Computed values

formula; symmetry; method; result
Hg2GeSe4; I-4, #82; r²SCAN+rVV10; "u_rms of Hg along c at 298 K 0.171 Å; square root of the mean-square displacement (MSD) of Hg along an axis normal to c at 298 K 0.150 Å; u_rms of Ge along c at 298 K 0.110 Å; square root of the mean-square displacement (MSD) of Ge along an axis normal to c at 298 K 0.104 Å; u_rms of Se along c at 298 K 0.121 Å; square root of the mean-square displacement (MSD) of Se along an axis normal to c at 298 K 0.116 Å"
KNaNdTaO5; P4/nmm, #129; DFT-r2SCAN; "u_rms of Ta along c at 298 K 0.066 Å; square root of the mean-square displacement (MSD) of Ta along an axis normal to c at 298 K 0.069 Å; u_rms of O along c at 298 K 0.110 Å; square root of the mean-square displacement (MSD) of O along an axis normal to c at 298 K 0.091 Å"
Zn3CoFe8O16; P-4m2, #115; r²SCAN+U; "u_rms of O along c at 298 K 0.071 Å; square root of the mean-square displacement (MSD) of O along an axis normal to c at 298 K 0.070 Å"
As; Cmce; r²SCAN+rVV10; "rms displacement of As along the a axis at 298 K 0.099 Å; b-axis RMS displacement of As at 298 K 0.116 Å; u_rms of As along c at 298 K 0.134 Å"
Ru5Si3; Pbam, #55; DFT-r2SCAN; "rms displacement of Ru along the a axis at 298 K 0.062 Å; b-axis RMS displacement of Ru at 298 K 0.064 Å; u_rms of Ru along c at 298 K 0.064 Å; rms displacement of Si along the a axis at 298 K 0.090 Å; b-axis RMS displacement of Si at 298 K 0.077 Å; u_rms of Si along c at 298 K 0.065 Å"
melilite Sr2CoGe2O7; -; r²SCAN+U; "u_rms of Sr along c at 298 K 0.094 Å; square root of the mean-square displacement (MSD) of Sr along an axis normal to c at 298 K 0.105 Å; u_rms of Co along c at 298 K 0.096 Å; square root of the mean-square displacement (MSD) of Co along an axis normal to c at 298 K 0.085 Å; u_rms of Ge along c at 298 K 0.074 Å; square root of the mean-square displacement (MSD) of Ge along an axis normal to c at 298 K 0.082 Å"
double perovskite NaLa2IrO6; -; DFT-r2SCAN; "rms displacement of Ir along the a axis at 298 K 0.062 Å; b-axis RMS displacement of Ir at 298 K 0.062 Å; u_rms of Ir along c at 298 K 0.062 Å; rms displacement of O along the a axis at 298 K 0.093 Å; b-axis RMS displacement of O at 298 K 0.089 Å; u_rms of O along c at 298 K 0.093 Å"
Er5Sb3; P63/mcm; r²SCAN+rVV10; "u_rms of Er along c at 298 K 0.086 Å; square root of the mean-square displacement (MSD) of Er along an axis normal to c at 298 K 0.081 Å; u_rms of Sb along c at 298 K 0.089 Å; square root of the mean-square displacement (MSD) of Sb along an axis normal to c at 298 K 0.075 Å"
EuMg2Bi2; P-3m1, #164; r²SCAN+rVV10; "u_rms of Eu along c at 298 K 0.109 Å; square root of the mean-square displacement (MSD) of Eu along an axis normal to c at 298 K 0.113 Å; u_rms of Mg along c at 298 K 0.118 Å; square root of the mean-square displacement (MSD) of Mg along an axis normal to c at 298 K 0.117 Å; u_rms of Bi along c at 298 K 0.104 Å; square root of the mean-square displacement (MSD) of Bi along an axis normal to c at 298 K 0.103 Å"
MgSeO4; Cmce, #64; DFT-r2SCAN; "rms displacement of Mg along the a axis at 298 K 0.098 Å; b-axis RMS displacement of Mg at 298 K 0.087 Å; u_rms of Mg along c at 298 K 0.090 Å; rms displacement of Se along the a axis at 298 K 0.076 Å; b-axis RMS displacement of Se at 298 K 0.072 Å; u_rms of Se along c at 298 K 0.063 Å"
BiAlIrO6; P-31c; DFT-r2SCAN; "u_rms of Bi along c at 298 K 0.078 Å; square root of the mean-square displacement (MSD) of Bi along an axis normal to c at 298 K 0.079 Å; u_rms of Al along c at 298 K 0.080 Å; square root of the mean-square displacement (MSD) of Al along an axis normal to c at 298 K 0.063 Å; u_rms of Ir along c at 298 K 0.070 Å; square root of the mean-square displacement (MSD) of Ir along an axis normal to c at 298 K 0.052 Å"
Ba2InTiS5; Cmc21, #36; r²SCAN+rVV10; "rms displacement of Ba along the a axis at 298 K 0.091 Å; b-axis RMS displacement of Ba at 298 K 0.102 Å; u_rms of Ba along c at 298 K 0.108 Å; rms displacement of In along the a axis at 298 K 0.097 Å; b-axis RMS displacement of In at 298 K 0.111 Å; u_rms of In along c at 298 K 0.105 Å"
RbLiLa2Se4; Cmcm, #63; r²SCAN+rVV10; "rms displacement of La along the a axis at 298 K 0.086 Å; b-axis RMS displacement of La at 298 K 0.099 Å; u_rms of La along c at 298 K 0.098 Å; rms displacement of Se along the a axis at 298 K 0.098 Å; b-axis RMS displacement of Se at 298 K 0.113 Å; u_rms of Se along c at 298 K 0.121 Å"
YNiP; P63/mmc, #194; DFT-r2SCAN; "u_rms of Y along c at 298 K 0.073 Å; square root of the mean-square displacement (MSD) of Y along an axis normal to c at 298 K 0.073 Å; u_rms of Ni along c at 298 K 0.088 Å; square root of the mean-square displacement (MSD) of Ni along an axis normal to c at 298 K 0.068 Å; u_rms of P along c at 298 K 0.081 Å; square root of the mean-square displacement (MSD) of P along an axis normal to c at 298 K 0.066 Å"
Ho2Be2SiO7; P-421m, #113; DFT-r2SCAN; "u_rms of Ho along c at 298 K 0.064 Å; square root of the mean-square displacement (MSD) of Ho along an axis normal to c at 298 K 0.060 Å; u_rms of Be along c at 298 K 0.066 Å; square root of the mean-square displacement (MSD) of Be along an axis normal to c at 298 K 0.070 Å; u_rms of Si along c at 298 K 0.057 Å; square root of the mean-square displacement (MSD) of Si along an axis normal to c at 298 K 0.054 Å"
MgBe2Te3; Cc, #9; r²SCAN+rVV10; "rms displacement of Mg along the a axis at 298 K 0.118 Å; b-axis RMS displacement of Mg at 298 K 0.116 Å; u_rms of Mg along c at 298 K 0.123 Å; rms displacement of Be along the a axis at 298 K 0.112 Å; b-axis RMS displacement of Be at 298 K 0.110 Å; u_rms of Be along c at 298 K 0.111 Å"